Calculated properties

KYGeCl6 (P-31c); r2SCAN+rVV10; effective hole mass parallel to the ab plane 16 mₑ; hole mass parallel to the c-axis 27 mₑ
Gd$_{4}$CoCl$_{5}$ (C2/m, no. 12); r2SCAN+rVV10; hole mass parallel to the c-axis 1.4 mₑ; hole effective mass along the b axis 1.6 mₑ
Cs2NpO4(O2) (Immm); r2SCAN meta-GGA; hole effective mass along the b axis 25 mₑ; a-axis hole effective mass 29 mₑ
chalcopyrite InGaP$_{2}$; r2SCAN meta-GGA; effective hole mass parallel to the ab plane 0.46 mₑ; hole mass parallel to the c-axis 0.45 mₑ
K$_{2}$Ag$_{2}$CaCl$_{6}$ (C2/m, no. 12); r2SCAN+rVV10; hole effective mass along the b axis 1.4 mₑ; hole effective mass at 10° from the a axis 2.2 mₑ; hole effective mass m$_{h}$* at 10° from the (001) normal 22 mₑ
C$_{11}$H$_{12}$N$_{4}$S$_{2}$ (P-1, no. 2); r2SCAN+rVV10; m$_{h}$* (16° from b) 1.4 mₑ; hole effective mass at 21° from [10−1] 4.3 mₑ; hole effective mass at 8° from [1−11] 15 mₑ
Ag$_{4}$Ni$_{3}$Sb$_{2}$O$_{10}$ (C2/m, no. 12); r2SCAN+U; m$_{h}$* (15° from a*) 0.89 mₑ; effective hole mass along a direction tilted 15° from the c axis 2.4 mₑ; hole effective mass along the b axis 3.9 mₑ
TlHg$_{2}$InF$_{8}$ (P-1, no. 2); r2SCAN meta-GGA; a-axis hole effective mass 0.98 mₑ; effective hole mass along a direction tilted 3° from the c axis 7.9 mₑ
K$_{2}$Y$_{2}$PuS$_{6}$ (C2/m, no. 12); r2SCAN+rVV10; hole effective mass along the b axis 0.84 mₑ; hole effective mass at 2° from the a axis 1.4 mₑ; hole effective mass m$_{h}$* at 2° from the (001) normal 11 mₑ
Rb2CeSc2Se6 (C2/m); r2SCAN+rVV10; a-axis hole effective mass 0.67 mₑ; hole effective mass along the b axis 0.91 mₑ; hole effective mass perpendicular to the ab plane 40 mₑ
BaNd$_{2}$O$_{4}$ (Pnma, no. 62); r2SCAN meta-GGA; a-axis hole effective mass 3.5 mₑ; hole effective mass along the b axis 5.1 mₑ; hole mass parallel to the c-axis 8.6 mₑ
FeIn2O4 (I41/amd); r2SCAN+U; effective hole mass parallel to the ab plane 4.0 mₑ; hole mass parallel to the c-axis 7.2 mₑ
VBrCl$_{2}$ (P-1, no. 2); r2SCAN+U+rVV10; a-axis hole effective mass 1.9 mₑ; m$_{h}$* (11° from b) 24 mₑ; hole effective mass m$_{h}$* at 11° from the (001) normal 34 mₑ
LiMnCl3 (R-3); r2SCAN+U; effective hole mass parallel to the ab plane 3.6 mₑ
C6H2O2N2Cl2 (P-1); r2SCAN+rVV10; hole effective mass at 17° from [111] 4.1 mₑ; hole effective mass at 13° from [10−1] 6.9 mₑ; hole effective mass at 18° from [01−1] 18 mₑ
Rb$_{2}$ReBr$_{4}$F$_{2}$ (C2/m, no. 12); r2SCAN+rVV10; hole effective mass at 12° from the a axis 3.1 mₑ; hole effective mass along the b axis 7.1 mₑ; hole effective mass m$_{h}$* at 12° from the (001) normal 9.9 mₑ
Li$_{2}$Zn(CO$_{3}$)$_{2}$ (R-3, no. 148); r2SCAN meta-GGA; effective hole mass parallel to the ab plane 2.4 mₑ; hole mass parallel to the c-axis 5.9 mₑ
Na5Li3Ti5O14 (P1); r2SCAN meta-GGA; hole effective mass at 12° from [011] 2.0 mₑ; hole effective mass at 2° from the a axis 4.5 mₑ; hole effective mass at 9° from [01−1] 26 mₑ
AuCrSe$_{2}$ (R-3m, no. 166); r2SCAN meta-GGA; effective hole mass parallel to the ab plane 0.57 mₑ; hole mass parallel to the c-axis 0.52 mₑ
C$_{12}$H$_{14}$N$_{4}$O$_{3}$ (P-1, no. 2); r2SCAN+rVV10; effective hole mass along a direction tilted 8° from the c axis 10 mₑ; hole effective mass at 14° from the a axis 19 mₑ
thenardite-type Ag$_{2}$SO$_{4}$; r2SCAN meta-GGA; a-axis hole effective mass 1.7 mₑ; hole mass parallel to the c-axis 2.0 mₑ; hole effective mass along the b axis 3.0 mₑ
Ga2Te2Se (Cc); r2SCAN+rVV10; effective hole mass along a direction tilted 7° from the c axis 0.50 mₑ; m$_{h}$* (7° from a*) 0.94 mₑ; hole effective mass along the b axis 1.9 mₑ
Co$_{2}$O(PO$_{4}$) (C2/c, no. 15); r2SCAN+U; effective hole mass along a direction tilted 14° from the c axis 1.3 mₑ; hole effective mass along the b axis 2.8 mₑ; m$_{h}$* (14° from a*) 5.1 mₑ
SiPF (R3m, no. 160); r2SCAN+rVV10; effective hole mass parallel to the ab plane 0.71 mₑ; hole mass parallel to the c-axis 12 mₑ
C$_{18}$H$_{18}$N$_{2}$O$_{6}$ (P-1, no. 2); r2SCAN+rVV10; m$_{h}$* (4° from b) 5.4 mₑ; m$_{h}$* (20° from a*) 25 mₑ
KAmGeS4 (P21); r2SCAN+rVV10; hole effective mass along the b axis 1.8 mₑ; a-axis hole effective mass 18 mₑ
Ag$_{3}$TaF$_{8}$ (C222, no. 21); r2SCAN+rVV10; a-axis hole effective mass 3.1 mₑ; hole mass parallel to the c-axis 11 mₑ
Mg$_{2}$InWO$_{6}$ (P1, no. 1); r2SCAN+U; hole effective mass m$_{h}$* at 15° from the b* axis 5.3 mₑ; hole effective mass at 13° from the a axis 15 mₑ; hole effective mass m$_{h}$* at 12° from the (001) normal 26 mₑ
CsKNaCl$_{3}$ (P2$_{1}$/m, no. 11); r2SCAN+rVV10; a-axis hole effective mass 0.90 mₑ; hole effective mass along the b axis 11 mₑ
Li3SmTb2Te6 (C2/m); r2SCAN+rVV10; hole effective mass perpendicular to the ab plane 0.26 mₑ; hole effective mass along the b axis 1.3 mₑ; a-axis hole effective mass 1.3 mₑ
Zr$_{2}$MoO$_{6}$ (P-1, no. 2); r2SCAN+U; hole effective mass at 25° from the a axis 1.3 mₑ; hole effective mass m$_{h}$* at 23° from the (001) normal 2.2 mₑ; hole effective mass m$_{h}$* at 11° from the b* axis 7.0 mₑ
RbTl$_{2}$MoBr$_{8}$ (P2/m, no. 10); r2SCAN+U+rVV10; effective hole mass along a direction tilted 4° from the c axis 0.68 mₑ; hole effective mass along the b axis 0.95 mₑ; m$_{h}$* (4° from a*) 3.6 mₑ